Computed values

[DFT (r2SCAN)] ZrCr6P4 [P-6m2]: elastic constant (C11) = 256 GPa, elastic constant (C12) = 40.3 GPa, elastic constant (C13) = 83.1 GPa, elastic constant (C33) = 259 GPa, elastic constant (C44) = 122 GPa